CaTi₂GeO₆ (Fm3̄m, No. 225) by SevenNet-l3i5 (machine-learned potential) -> unit cell volume 469.4 Å³, number of atoms in the cell 40, volume per atom 11.73 Å³
Cs5AuSeI2 (P4/nmm) by r²SCAN+rVV10 -> unit-cell volume (18 atoms) 818.8 Å³
ZrSn₂S₆ (P3̄1m, No. 162) by r²SCAN+rVV10 -> unit cell volume (9 atoms) 210.5 Å³, volume per atom 23.39 Å³
P₂Te₃ (C2/m, No. 12) by r²SCAN+rVV10 -> unit cell volume (20 atoms) 556.6 Å³
Li₃AsO₄ (lithium arsenate) (I4̄2m, No. 121) by AM05 -> volume of the conventional unit cell (Z = 2) 172.9 Å³
Mn₅PtC₂ (Immm, No. 71) by MACE-MPA-0 (machine-learned potential) -> unit cell volume (16 atoms) 162.5 Å³
anatase-type SnO2 (I41/amd) by DFT-PBEsol -> cell volume V (Z = 4) 165.4 Å³
RbBe₂(BO₃)F₂ (RBBF) (R32, No. 155) by r²SCAN+rVV10 -> unit-cell volume (hexagonal axes) 327.5 Å³, number of atoms in the cell 27
Pb₆S₅Se (C2/m, No. 12) by DFT (r2SCAN) -> volume of the conventional unit cell (Z = 2) 651.0 Å³
Mg2La3Cd (Amm2) by DFT-PBEsol -> conventional cell volume (Z = 2) 336.0 Å³
TaCu4 (I4/m) by DFT (r2SCAN) -> volume of the unit cell 127.9 Å³, number of atoms in the cell 10
Na2AgAuS2 (P-6m2) by PET-OMat-S (machine-learned potential) -> unit cell volume (Z = 1) 129.1 Å³
hafnon (hafnium silicate) by PET-OMat-S+D3(BJ) (machine-learned potential) -> unit cell volume 259.5 Å³, number of formula units Z 4
TiMo₅Al₂ (P4̄m2, No. 115) by EAM (force field) -> volume of the conventional unit cell 133.4 Å³, number of atoms in the cell 8
Ag₂Nb₃Se₆Te (Amm2, No. 38) by DFT (r2SCAN) -> unit cell volume 538.5 Å³, number of atoms in the cell 24
RuCoAl₂ (P4/mmm, No. 123) by DFT-PBEsol -> unit cell volume 49.20 Å³, number of atoms in the cell 4
VIr (Pm3̄m, No. 221) by TM -> cell volume 27.85 Å³, number of atoms in the cell 2
Mg₃Au (P2₁3, No. 198) by DFT (r2SCAN) -> unit-cell volume 298.6 Å³, number of formula units Z 4
Pd₇PbSb₂ (Fmmm, No. 69) by PET-OMat-S (machine-learned potential) -> volume of the unit cell 751.5 Å³, number of atoms in the cell 40
Ca₆SnO₈ (Fm3̄m, No. 225) by DFT (r2SCAN) -> unit-cell volume (Z = 4) 863.4 Å³
Si6C3SnGe2 (Cm) by PET-OMat-S (machine-learned potential) -> cell volume V 401.9 Å³, number of formula units Z 2
SrYAgSe₃ (Cmcm, No. 63) by SevenNet-0 (machine-learned potential) -> conventional cell volume 629.5 Å³, number of formula units Z 4
BiGaCl₆ (R3̄, No. 148) by hybrid DFT (HSE06) -> unit cell volume (hexagonal axes, 24 atoms) 613.1 Å³
tetragonal zirconium oxysulfide by OFR2 -> unit-cell volume (Z = 2) 81.34 Å³, volume per atom 13.56 Å³
CsRh₂As₂ (I4/mmm, No. 139) by DFT (r2SCAN) -> unit-cell volume (10 atoms) 241.0 Å³
Fe₃GeS₄O (P6̄m2, No. 187) by MACE-MPA-0 (machine-learned potential) -> unit cell volume (9 atoms) 160.1 Å³
YOBr (yttrium oxybromide) (R3̄m, No. 166) by r²SCAN+rVV10 -> unit cell volume (hexagonal axes, Z = 6) 374.2 Å³
Na₂CoNiO₄ (P3̄m1, No. 164) by SevenNet-0 (machine-learned potential) -> volume of the unit cell 84.34 Å³, number of atoms in the cell 8
K₂CaPbI₆ (Fm3̄m, No. 225) by DFT-PBEsol -> unit-cell volume 1869 Å³, number of atoms in the cell 40
Ni₄GaO₈ (I4̄m2, No. 119) by DFT (r2SCAN) -> conventional cell volume (26 atoms) 260.8 Å³, volume per atom 10.03 Å³
Ag₂BiSbS₂Cl₄ (Amm2, No. 38) by DFT (LDA) -> cell volume V (Z = 2) 435.4 Å³
FeCu₄Pd₄ (I4/mmm, No. 139) by DFT-PBEsol -> cell volume (Z = 2) 232.4 Å³